Simulation summary

Formula  Symmetry  System  Theory  Remark  Result
cubic ZnS(110) on orthorhombic Gd<sub>3</sub>NbO<sub>7</sub>(100)  -  -  r²SCAN+rVV10 with HSE06 band edges  4f levels left out  VBO (film relative to the substrate) 1.15 eV; CBO (film relative to the substrate) 0.29 eV
Sb<sub>2</sub>O<sub>2</sub>(SO<sub>4</sub>)  P2<sub>1</sub>2<sub>1</sub>2, #18  -  r²SCAN+rVV10 and r²SCAN  -  electron Fröhlich coupling constant 3.61; polaron binding energy E<sub>pol</sub> (electron) 177 meV; effective mass of the electron polaron 2.5 m_0; effective longitudinal optical phonon frequency 47 meV
L10 NiPt  P4/mmm  -  AM05  -  mean atomic volume 12.8 Å^3/atom
Cs<sub>2</sub>RhF<sub>4</sub>Cl<sub>2</sub>  I4/mmm, #139  neutral Cl vacancy, supercell size: 36 atoms  HSE06  -  calculated maximum bandgap in the neighbourhood of the Fermi energy 1.311 eV; calculated occupied-unoccupied gap 0.626 eV; total magnetization of the cell 3 μ_B; largest single-site spin moment (m<sub>max</sub>) 0.712 μ_B
GaZrF<sub>5</sub>  P2<sub>1</sub>/c, #14  -  r2SCAN  -  11 component of the elastic stiffness tensor in Voigt notation 43.5 GPa; 12 component of the elastic stiffness tensor in Voigt notation 25.1 GPa; 13 component of the elastic stiffness tensor in Voigt notation 25.3 GPa; 22 component of the elastic stiffness tensor in Voigt notation 115 GPa; 23 component of the elastic stiffness tensor in Voigt notation 55.4 GPa; 33 component of the elastic stiffness tensor in Voigt notation 126 GPa
Ag<sub>4</sub>CuCl<sub>5</sub>  R3m, #160  (0001) in-plane biaxial strain of +1.6%  HSE06  -  (0001) out-of-plane strain -1.798 %
YAsSe  Pnma  holes  HSE06+SOC  -  peak thermoelectric power factor per relaxation time at 300 K for a thermopower magnitude of 100 μV/K or more 9.7 ×10¹⁰ W/(m K² s)
Pb4SiGe3  R3m  -  HSE06  -  lowest zone-center optical phonon frequency (negative if imaginary) 10.07 cm^-1
BaLa<sub>2</sub>PtO<sub>5</sub>  P4/mbm, #127  -  r2SCAN  -  electron Fröhlich coupling constant 2.48; polaron binding energy E<sub>pol</sub> (electron) 113 meV; effective mass of the electron polaron 1.2 m_0; hole Fröhlich coupling constant 4.59; hole polaron binding energy 218 meV; hole polaron effective mass 8.9 m_0
cubic GeTe(100) on monoclinic Ga<sub>2</sub>O<sub>3</sub>(100)  -  -  r²SCAN+rVV10 with HSE06 band edges  -  VBO (film relative to the substrate) 3.19 eV; CBO (film relative to the substrate) -0.69 eV
a-Si<sub>0.53</sub>Mg<sub>0.34</sub>Y<sub>0.13</sub>O<sub>1.59</sub>  -  -  r2SCAN  a learned potential made the glass  low-frequency dielectric constant 7.67
C<sub>2</sub>H<sub>10</sub>Ga<sub>2</sub>Ge<sub>4</sub>N<sub>2</sub>O<sub>12</sub>  P-1, #2  -  r²SCAN+rVV10  -  electron occupation of the 2p subshell per carbon atom 2.9; occupied C 2p band centre relative to the VBM -4.22 eV; electron occupation of the 2p subshell per oxygen atom 5.0; occupied O 2p band centre relative to the VBM -1.75 eV
Fm-3m Al(100) on F-43m BN(110)  -  -  r²SCAN+rVV10  -  closest atomic contact across the interface 1.92 angstrom; dipole potential step across the interface -1.03 eV
NiVF<sub>6</sub>  P-1, #2  -  r²SCAN+U shifted to the HSE06 gap  -  principal refractive index at 589 nm (axis inclined 46° to c) 1.66; 589 nm refractive index along an indicatrix axis inclined at 34° to a 1.67; principal refractive index at 589 nm (axis inclined 44° to c) 1.69
YPd<sub>5</sub>As  P4/mmm, #123  -  r2SCAN  -  elastic shear modulus 49.1 GPa; elastic modulus (E) 132 GPa; ν 0.35; density 9.77 g/cc; bulk modulus of elasticity 145 GPa; universal anisotropy index A^U 0.18
Ca<sub>2</sub>Pt<sub>4</sub>CuGe<sub>3</sub>  P-4m2, #115  -  r2SCAN  -  ħω_p 4.39 eV; √⟨v_F²⟩ 5.05 ×10⁵ m/s; λ × ρ<sub>0</sub> 13.8 ×10⁻¹⁶ Ω m²; lowest plasma frequency ω<sub>p</sub> 3.32 eV; largest principal value of ω<sub>p</sub> 4.84 eV; resistivity–mean free path product along the best axis 10.7 ×10⁻¹⁶ Ω m²